[r²SCAN] Mn₂Pd (space group Cmcm, No. 63): E_form = -0.36 eV/atom
[r²SCAN] CsBr2F11 (space group I4/mcm): m_h* (ab plane) = 16 mₑ, effective hole mass along the crystallographic c axis = 10 mₑ